Computed values

r2SCAN+U run on triclinic CrMg3Na6Si2O12 [P1, triclinic] finished: highest longitudinal piezoelectric stress constant = 0.87 C/m2, d33,max = 13.9 pC/N, largest shear component of the piezoelectric tensor dij = 20.7 pC/N, hydrostatic piezoelectric coefficient dh = 2.4 pC/N, highest e31,f of a substrate-clamped film = 0.99 C/m2
r²SCAN run on tetragonal Ag3V2 [I4/mmm, tetragonal] finished: mean density of states in a window of roughly ±0.2 eV centred on EF = 1.106 states/eV per atom
GGA-PBEsol run on tetragonal Ti2Ba3Se6 [I4/mmm, tetragonal] finished: frequency of the lowest Γ-point optical mode (negative values denote imaginary frequencies) = 36.72 cm^-1
GGA-PBEsol run on tetragonal Mn3Nb2Ti [P4/mmm, tetragonal], +1.2% uniaxial strain along [001] finished: net spin moment = 0.0 Bohr magnetons per atom